Calculated properties

With DFT-r2SCAN, we obtain for Ba$_2$ZrVS$_6$ (space group Fm$\bar{3}$m) an energy above hull of 93 meV/atom, a cohesive energy of 5.03 eV/atom, a states at Fermi level of 0.28 per eV per atom, an unenhanced Sommerfeld coefficient of 6.5 mJ/(mol K²) and a density of 4.34 g/cm³. With DFT-r2SCAN, we obtain for Ti6O (space group P-31c) an energy above hull of 0.0 meV/atom, a cohesive energy of 5.31 eV/atom, a states at Fermi level of 0.53 per eV per atom, an unenhanced Sommerfeld coefficient of 8.75 mJ/(mol K²) and a density of 4.73 g/cm³. With DFT-r2SCAN, we obtain for SrMg$_6$Ga$_2$ (space group P4/mmm) an energy above hull of 3 meV/atom, a cohesive energy of 2.18 eV/atom, a states at Fermi level of 0.35 per eV per atom, an unenhanced Sommerfeld coefficient of 7.38 mJ/(mol K²) and a density of 2.93 g/cm³. Calculations on SrY2S3 (space group Immm) with DFT-r2SCAN yield an energy above hull of 50 meV/atom, a cohesive energy of 5.43 eV/atom, a states at Fermi level of 0.35 per eV per atom, an unenhanced Sommerfeld coefficient of 4.92 mJ/(mol K²) and a density of 4.39 g/cm³.